Simulation summary

Mo0.25W0.75Te2 on MoSe2 was studied in r²SCAN+rVV10, where its E_bind equals 17.43 meV Å⁻², its d_int equals 3.693 Å and its dipole-induced potential step at the interface equals -0.092 eV.
a vertical HfSe2/MoSTe heterostructure of monolayers was studied in r²SCAN+rVV10 (remark: unreliable, as it has next to no gap), where its E_bind equals 16.0 meV Å⁻² and its d_int equals 3.69 Å.
Within r²SCAN+rVV10, a vertical CdBr2/PdS2 heterostructure of monolayers is found to have an E_bind of 11.5 meV Å⁻², a d_int of 3.35 Å and a dipole-induced potential step at the interface of -0.0613 eV.
Within r²SCAN+rVV10, a vertical MoSTe/MoxW1−xSe2 (x = 0.25) heterostructure of monolayers is found to have an E_bind of 18.00 meV Å⁻², a d_int of 3.769 Å and a dipole-induced potential step at the interface of -0.102 eV.
a vertical CF/CdI2 heterostructure of monolayers was studied in r²SCAN+rVV10, where its E_bind equals 10.7 meV Å⁻² and its d_int equals 3.23 Å.
Within r²SCAN+rVV10, a vertical MoS2/MoO3 heterostructure of monolayers (remark: unreliable, as it has next to no gap) is found to have an E_bind of 11.4 meV Å⁻² and a d_int of 2.98 Å.
a vertical WTeS/WSSe heterostructure of monolayers was studied in r²SCAN+rVV10, where its E_bind equals 18.00 meV Å⁻², its d_int equals 3.454 Å and its dipole-induced potential step at the interface equals 0.077 eV.
Within r²SCAN+rVV10, a vertical PtS2/MoxW1−xTe2 (x = 0.5) heterostructure of monolayers is found to have an E_bind of 15.96 meV Å⁻², a d_int of 3.605 Å and a dipole-induced potential step at the interface of 0.158 eV.
a vertical GeSe/PtSe2 heterostructure of monolayers was studied in r²SCAN+rVV10, where its E_bind equals 20.10 meV Å⁻², its d_int equals 3.206 Å and its dipole-induced potential step at the interface equals -0.146 eV.
Within r²SCAN+rVV10, a vertical GeBi2Te4/PtS2 heterostructure of monolayers is found to have an E_bind of 14.8 meV Å⁻², a d_int of 3.44 Å and a dipole-induced potential step at the interface of -0.173 eV.